DFT results

Task: estimate the DFT-r2SCAN result for the titanium copper arsenide TiCu<sub>2</sub>As<sub>2</sub> (P-3m1).
Answer: theoretical density 6.78 g cm⁻³, energy relative to the most stable decomposition products 13 meV per atom, cohesive energy 4.05 eV per atom and DOS at E<sub>F</sub> 0.21 per eV per atom

Q: What does r²SCAN+rVV10 give for amorphous Sb53Ge14Se33 (remark: a learned potential made the glass)?
A: The density (d) is 5.538 g cm⁻³, the tensile modulus is 28.700 GPa, the mean coordination number ⟨r⟩ is 2.917, the average bond distance is 2.706 Å and the formation energy relative to the pure elements is -0.025 eV per atom.

Q: What does DFT-r2SCAN give for BaCu3Ge2 (C2/m)?
A: The theoretical density is 6.88 g cm⁻³, the energy relative to the most stable decomposition products is 54 meV per atom, the cohesive energy is 3.84 eV per atom and the DOS at E<sub>F</sub> is 0.38 per eV per atom.

Task: estimate the DFT-r2SCAN result for MnBeZn14Ge16As24P8 (P1).
Answer: theoretical density 5.00 g cm⁻³, energy relative to the most stable decomposition products 14 meV per atom, cohesive energy 3.14 eV per atom and DOS at E<sub>F</sub> 0.00 per eV per atom

Task: estimate the r²SCAN+rVV10 result for amorphous Si51Li34Ge15 oxide (remark: a learned potential made the glass).
Answer: mass per unit volume 2.73 g cm⁻³

Task: estimate the r²SCAN+rVV10 result for Sc<sub>2</sub>Te<sub>2</sub>Se (Fddd).
Answer: theoretical density 5.09 g cm⁻³, energy relative to the most stable decomposition products 10 meV per atom and cohesive energy 4.84 eV per atom

Task: estimate the r²SCAN+rVV10 result for Sb<sub>3</sub>Se<sub>2</sub> (R-3m) (remark: elastically unstable).
Answer: theoretical density 6.27 g cm⁻³

Q: What does DFT-r2SCAN give for the praseodymium copper antimonide PrCuSb<sub>2</sub> (P4/nmm)?
A: The theoretical density is 7.60 g cm⁻³.

Task: estimate the DFT-r2SCAN result for the lanthanum thorium niobium oxide La<sub>5</sub>ThNbO<sub>12</sub> (P1).
Answer: theoretical density 6.64 g cm⁻³ and cohesive energy 7.17 eV per atom

Q: What does r²SCAN+U give for FeTiB2O6 (C2/c)?
A: The theoretical density is 4.33 g cm⁻³ and the energy relative to the most stable decomposition products is 114 meV per atom.

Task: estimate the DFT-r2SCAN result for P<sub>2</sub>ON<sub>2</sub>F<sub>2</sub> (Fdd2).
Answer: theoretical density 2.40 g cm⁻³, energy relative to the most stable decomposition products 24 meV per atom and cohesive energy 4.62 eV per atom

Q: What does DFT-HSE06 give for Li<sub>6</sub>Tc<sub>3</sub>N<sub>6</sub>HF<sub>2</sub> (P6<sub>3</sub>/mcm)?
A: The theoretical density is 4.46 g cm⁻³ and the energy relative to the most stable decomposition products is 175 meV per atom.